{"formula": "TiMoNi₆", "sg": "No. 25", "xc": "phonons alone in r2SCAN, at 300 K", "r2SCAN electron mean free path at 300 K, including any spin-orbit correction [nm]": 5.4, "phonon contribution to the electrical resistivity at 300 K at the r2SCAN level, with any spin-orbit coupling (SOC) correction included [uOhm cm]": 31.68}
{"formula": "Y(NH₃)Br₃", "sg": "No. 2", "xc": "r2SCAN+rVV10", "energy above hull (E_hull) [meV atom⁻¹]": 2, "energy of cohesion [eV per atom]": 3.89, "mass per unit volume [g cm⁻³]": 3.44}
{"formula": "Hf₂ZrNi₄Bi₂Sb₂", "sg": "No. 121", "xc": "r2SCAN + spin-orbit coupling", "remark": "The undoped crystal's own electrons and holes change the coefficient by 10 μV/K or more up to 10¹⁸ per cm³ at 600 K and up to 10¹⁹ at 900 K, and the second set's often at heavier doping and lower temperature too. Those values, of which some even have their sign reversed, hang on the gap, and on giving electrons and holes the same relaxation time. HSE06 gives these bands a gap of 0.61 eV", "intrinsic thermopower at 300 K [uV/K]": 187, "intrinsic thermopower at 600 K [uV/K]": 27, "intrinsic thermopower at 900 K [uV/K]": -53}
{"formula": "RuGe₃O₈", "sg": "No. 71", "case": "with the lattice vectors of RuIr₃O₈", "xc": "r²SCAN", "mean nearest-neighbour distance [angstrom]": 1.956, "mean Ge-site bond distance (CN = 6) [angstrom]": 1.974}
{"formula": "InGa₆As₆Sb", "sg": "No. 160", "case": "P = 2 GPa", "xc": "HSE", "computed lowest direct bandgap [eV]": 0.521}
{"formula": "CaBe2Ge2-type GdIr₂Si₂", "xc": "r²SCAN", "unscreened intraband plasma energy [eV]": 3.85, "minimum Drude plasma frequency over polarization directions [eV]": 2.19, "lowest plasmon excitation energy [eV]": 19.52, "−ε1/ε2 at 633 nm": 0.09, "solar energy absorption of an opaque layer [%]": 45, "visible light transmittance of a 10 nm film [%]": 31}
{"formula": "Li2PtF6", "sg": "P42/mnm", "xc": "r²SCAN", "energy above hull (E_hull) [meV atom⁻¹]": 0.0, "energy of cohesion [eV per atom]": 3.92, "mass per unit volume [g cm⁻³]": 5.50, "formation energy with SOC [eV per atom]": -2.366, "experimental value": "Li2PtF6 (Na2SnF6 type, P21/c): density 5.33 g/cm³ (direct density measurement)"}
{"formula": "Sr₂WO₅ (100)", "sg": "No. 62", "case": "terminated by 2 O over Sr (out of SrW), O, W (out of SrW) and O", "xc": "r²SCAN", "outward relaxation of surface O atoms relative to the slab center [angstrom]": -0.22}
{"formula": "hexagonal-diamond germanium", "case": "uniaxial [1-100] strain of +1%", "xc": "vdW-DF3-opt2", "computed energy band gap [eV]": 0.00}
{"formula": "In(101) on InTaO4(010) (wolframite structure)", "xc": "r2SCAN+rVV10", "equilibrium interface separation deq [angstrom]": 2.22}
{"formula": "Mn₃RhAl₄", "sg": "No. 10", "xc": "r²SCAN", "remark": "metallic, and in good metals electrons carry most of the heat", "bulk-to-shear modulus ratio": 1.66, "P-wave velocity VP [km/s]": 5.85, "shear wave velocity [km/s]": 3.38, "average elastic wave velocity vm [km/s]": 3.75, "Debye temperature θD [K]": 467, "minimum lattice thermal conductivity κ_min [W/mK]": 1.2}
{"formula": "AgCuHgSiSe4", "sg": "I-4", "case": "Li on Hg's site, in the growth that favours it most", "xc": "r2SCAN with HSE06 band edges", "defect formation energy E^f for a mid-gap Fermi level [eV]": 0.29}